DFT results

Compound, Symmetry, System, Functional, Remark, Result
Ca3Nb2O8, R-3m, -, vdW-DF2, -, ΔE_f -3.31 eV atom⁻¹
ZnTa2O6, Imm2, -, r2SCAN meta-GGA, -, d_NN(Ta–O) 1.92 angstrom; d_NN(Zn–O) 1.96 angstrom
Ca2IrAl, "R3m, rhombohedral", -, r2SCAN+rVV10, -, unscreened Drude plasma frequency ħω_p 3.90 eV; lowest plasmon energy ħω_pl 8.80 eV; solar absorptivity of the opaque material 41 %; visible light transmittance of a 10 nm film 34 %; energy width ΔE of the hyperbolic window 0.00 eV; mean imaginary part of the interband dielectric function from 800 to 2500 nm 26
BiScV2O8, "P-3m1, trigonal", -, r2SCAN shifted to the HSE06 gap with spin–orbit coupling, -, "direct absorption onset at α = 1 μm⁻¹ 3.74 eV; computed optical absorption onset relative to E_g 0.25 eV; direct absorption onset at α = 10 μm⁻¹ 3.89 eV; optical absorption coefficient for vertical transitions at a wavelength of 589 nm 0.00 per μm; ideal solar cell efficiency η (thickness L = 0.5 μm, direct absorption) 0.4 %"
Lu6WO12, "R-3, rhombohedral", "neutral vacancy on the W sublattice, W-rich growth conditions", r2SCAN meta-GGA, -, formation energy before geometry optimization 19.16 eV; variation of the total magnetic moment 2 μ_B
C2/m MgV2O6(001) on Cmc21 Zn2PN3(100), -, -, r2SCAN+rVV10 with HSE06 band edges, -, VBO (MgV2O6 − Zn2PN3) -2.32 eV; CBO (MgV2O6 − Zn2PN3) -2.55 eV
Ba2CoTiO6, "C2/m, monoclinic", -, r2SCAN+U, -, mean Bader charge on barium atoms 1.61 e; mean Bader charge on cobalt atoms 1.75 e; mean Bader charge on titanium atoms 2.30 e; mean Bader charge on oxygen atoms -1.21 e
Rb2MnO4, "Pnma, orthorhombic", -, r2SCAN+U, -, computed E_gap 0.35 eV
YBO3, "Cmcm, orthorhombic", -, r2SCAN meta-GGA, -, "4d orbital population per Y atom (occupied states) 1.1; yttrium 4d band centre (filled states only, valence band top at zero) -2.64 eV; 2p orbital population per B atom (occupied states) 1.0; boron 2p band centre (filled states only, valence band top at zero) -5.08 eV; 2p orbital population per O atom (occupied states) 4.9; oxygen 2p band centre (filled states only, valence band top at zero) -2.45 eV"
TlIn5I6, "C2/m, monoclinic", -, r2SCAN+rVV10, -, computed lowest direct bandgap 1.33 eV; computed E_g^SOC 1.24 eV
Cs2SnTe2Se, "C2/m, monoclinic", -, r2SCAN+rVV10, -, mean Bader charge on cesium atoms 0.79 e; mean Bader charge on tin atoms 0.99 e; mean Bader charge on tellurium atoms -0.83 e; mean Bader charge on selenium atoms -0.90 e
CsVPS5, "P-1, triclinic", -, r2SCAN+rVV10, -, absolute value of the nuclear quadrupole coupling constant of vanadium 5.76 MHz; highest zero-field quadrupole resonance frequency of the V nuclei 1.23 MHz; principal EFG component V_zz at the P site -2.33 ×10²¹ V/m²; asymmetry parameter η of the P EFG tensor 0.55
CaEu2ReO6, "P21/c, monoclinic", -, r2SCAN meta-GGA, -, Eu spin moment magnitude (with SOC) 6.40 μ_B; Re spin moment magnitude (with SOC) 0.82 μ_B; total spin magnetization with SOC 14.90 μB per formula unit
cubic Rb2O(100) with a cubic NbO(100) overlayer, -, -, r2SCAN+rVV10 with HSE06 band edges, this method failed a lab check: a barrier's change between two metals on one substrate, n-type Schottky barrier 2.10 eV; p-type Schottky barrier 0.65 eV
RbSmP4O12, "C2/c, monoclinic", -, r2SCAN meta-GGA, -, m_e* along b 0.49 mₑ; effective mass of electrons at an angle of 16° to [10−1] 0.52 mₑ; m_e* along [101] 0.56 mₑ
U2VS6, "P21/c, monoclinic", -, r2SCAN meta-GGA, -, U spin moment magnitude (with SOC) 1.61 μ_B; V spin moment magnitude (with SOC) 1.39 μ_B; total spin magnetization with SOC 4.76 μB per formula unit